| Compound | Symmetry | Functional | Remark | Result |
|---|---|---|---|---|
| rhombohedral Bi2TeS2 | R3m | DFT-r2SCAN | - | magnetic moment 0.00 μB/formula unit |
| cubic Pt3Zn3Sn4 | Im-3m | DFT-r2SCAN | - | net moment 0.00 μB/formula unit |
| tetragonal Ti5SiSb2 | I4/mcm | DFT-PBEsol | - | total magnetic moment per formula unit 0.00 μB |
| orthorhombic La4C2Cl5 | Immm | r2SCAN+rVV10 | - | net magnetic moment 0.00 μB per formula unit |
| K3Pa3PuTe8 | R-3m | r2SCAN+rVV10 | - | magnetic moment 0.00 μB/formula unit |
| Nb2FeB2 | P4/mbm | OFR2 | other calculations of this phase find no net moment | magnetic moment per formula unit 1.80 μB |
| monoclinic Ca2ScWO6 | C2/m | r2SCAN+U | - | magnetic moment 0.00 μB per formula unit |
| orthorhombic Mg5NiMnO8 | Immm | r2SCAN+rVV10 | - | net moment per formula unit 0.00 μB |
| cubic BAs | - | DFT-r2SCAN | - | net magnetic moment 0.00 μB per formula unit |
| trigonal LaCrTeO6 | P-31c | r2SCAN+U | - | magnetic moment per formula unit 0.00 μB |
| orthorhombic Co47Ga16Sb | Fmm2 | DFT-r2SCAN | the magnetic order is undecided | magnetic moment 76.74 μB per formula unit |
| tetragonal CuBe2BS4 | I-4 | DFT-PBE | - | total magnetic moment per formula unit 0.00 μB |